Computed values

AM05 run on S6Se2Sn3Ti [Cm] finished: volume of the conventional unit cell (Z = 2) = 564.8 Å³
r2SCAN run on BaCaNSbSr [Pmmm] finished: unit cell volume (Z = 1) = 141.6 Å³
r2SCAN run on K2O6PmPu [Fm-3m] finished: volume of the conventional unit cell (Z = 4) = 644.4 Å³
PBE run on L12 Pd3Y [Pm-3m] finished: volume of the conventional unit cell (4 atoms) = 70.36 Å³, volume per atom = 17.59 Å³